Calculated properties

* tetragonal Cs₄InAsCl₁₂ [No. 123]: r2SCAN+rVV10 electron band mass 1.60 m_e
* SrLaPt2Zn2 [P-3m1]: PBEsol mean atomic volume 22 A^3/atom
* (Y₂O₃)₀.₆₂(Sc₂O₃)₀.₃₈ glass: r2SCAN+rVV10 (remark: a learned potential made the glass) mass density 4.679 g/cm³, E-modulus 126.604 GPa, average number of nearest neighbors per cation 6.008, average bond distance 2.223 angstrom, energy of formation -3.804 eV atom⁻¹
* rhombohedral Zn₄SeS₃ [No. 160], S-site N, site 3a at 0 0 0.56, in the growth that favours it most: r2SCAN with HSE06 band edges E_f(q = +1, EF = E_VBM) 3.27 eV, E_f(q = 0, EF = E_VBM) 2.64 eV, E_f(q = -1, EF = E_VBM) 2.77 eV
* orthorhombic Ba₂FeS₃ [No. 62]: r2SCAN+rVV10 maximum spin moment within an atomic sphere 3.24 Bohr magnetons, total energy of the lowest non-AM ordering minus that of the lowest AM ordering -25 meV per magnetic atom
* orthorhombic SnSe [No. 62], Sn-site Mg, in the growth that favours it most: r2SCAN+rVV10 with HSE06 band edges defect formation energy E^f for a mid-gap Fermi level 0.92 eV
* triclinic BiTaO₄ [No. 2]: r²SCAN 1D u_rms(Bi) at 0 K 0.033 angstrom, 1D u_rms(Ta) at 0 K 0.027 angstrom, 1D u_rms(O) at 0 K 0.059 angstrom
* orthorhombic SiAs2 [Pbam]: r2SCAN + SOC (remark: The undoped crystal's own electrons and holes change the coefficient by 10 μV/K or more up to 10¹⁸ per cm³ at 900 K, and the second set's often at heavier doping and lower temperature too. Those values hang on the gap, and on giving electrons and holes the same relaxation time. r2SCAN usually makes a gap too narrow. HSE06 gives these bands a gap of 1.50 eV) electrical conductivity per relaxation time σ/τ of the undoped material at 600 K 6.3e-05 ×10¹⁸ per Ω m s, electrical conductivity per relaxation time σ/τ of the undoped material at 900 K 0.0057 ×10¹⁸ per Ω m s
* orthorhombic InGaSb₂ [No. 26]: PBEsol ΘD (elastic) 215.8 K
* GeB2As4O11 [C2]: HSE06 computed min. direct gap 4.90 eV, computed band gap including spin-orbit coupling 4.89 eV, ρ 2.10 g/cm³, formation energy with respect to competing phases 32 meV per atom
* cubic BaSe [No. 221]: MS-B86bl electron band mass 0.37 m_e
* ScBiO3 [Cc]: LDA computed Eg^dir 2.636 eV
* Mg2AuAg [P4/mmm]: r²SCAN ΔHf -0.4 eV atom⁻¹
* orthorhombic La₃Ru₂Ge₇ [No. 65]: r²SCAN mean La Bader volume 21.7 Å³, mean Ru Bader volume 20.1 Å³, mean Ge Bader volume 21.4 Å³
* Sb₁₆S₈₄ glass: r2SCAN+rVV10 (remark: a learned potential made the glass) vibrational specific heat (harmonic, T = 500 K) 0.514 J/(g K), vibrational specific heat (harmonic, T = 600 K) 0.521 J/(g K)
* rhombohedral BAsO₃ [No. 146]: r2SCAN+rVV10 ρ 3.33 g/cm³, formation energy with respect to competing phases 83 meV per atom, energy of cohesion 5.44 eV atom⁻¹
* rhombohedral HgCd₄Te₅ [No. 160], positive charge carriers (holes): r2SCAN + SOC (remark: The undoped crystal's own electrons and holes change the coefficient by 10 μV/K or more up to 10¹⁸ per cm³ at 600 K and up to 10¹⁹ at 900 K, and the second set's often at heavier doping and lower temperature too. Those values, of which some even have their sign reversed, hang on the gap, and on giving electrons and holes the same relaxation time. r2SCAN usually makes a gap too narrow. HSE06 gives these bands a gap of 0.75 eV) thermoelectric power at 300 K and a carrier density of 1e+18 cm⁻³ 399 μV K⁻¹, thermoelectric power at 300 K and a carrier density of 1e+19 cm⁻³ 215 μV K⁻¹, thermoelectric power at 300 K and a carrier density of 1e+20 cm⁻³ 77 μV K⁻¹
* tetragonal SrPd₂GaSi [No. 129]: MS-B86bl computed band gap 0.0 eV
* hexagonal RbFe(HPO₃)₂ [No. 186]: r2SCAN+U distance to the convex hull 26 meV per atom, ρ 3.16 g/cm³
* monoclinic AgMnAs₂O₇ [No. 5]: r2SCAN + SOC orbital moment μL of Ag for b-axis magnetisation 0.011 Bohr magnetons, orbital moment μL of Mn for b-axis magnetisation -0.023 Bohr magnetons
* Sr₂MgMoO₆ double perovskite [No. 14]: r2SCAN + SOC spin splitting of the valence band 0.00 meV, valence-band spin-splitting coefficient α 0.00 eV Å, magnitude of the conduction-band spin splitting 0.00 meV, conduction band spin splitting parameter αc 0.00 eV Å
* wurtzite BAs [P63mc], electrons: r2SCAN + SOC thermoelectric power at 300 K and a carrier density of 1e+18 cm⁻³ -524 μV K⁻¹, thermoelectric power at 300 K and a carrier density of 1e+19 cm⁻³ -328 μV K⁻¹, thermoelectric power at 300 K and a carrier density of 1e+20 cm⁻³ -149 μV K⁻¹, thermoelectric power at 300 K and a carrier density of 1e+21 cm⁻³ -64 μV K⁻¹
* triclinic C₆H₅NO₅S [No. 2]: r2SCAN+rVV10 elastic tensor component C44 7.0 GPa, elastic tensor component C55 18.1 GPa, elastic tensor component C66 18.7 GPa, elastic tensor component C14 1.0 GPa, elastic tensor component C15 13.1 GPa, elastic tensor component C16 -3.6 GPa
* trigonal Rb₂PdNiH₆ [No. 164]: PBEsol C44 5.49 GPa, Poisson's ratio νH in the Hill approximation 0.286, longitudinal sound velocity vl (polycrystalline) 3.470 km s⁻¹, isotropic aggregate VS 1.901 km s⁻¹, ΘD (elastic) 257.2 K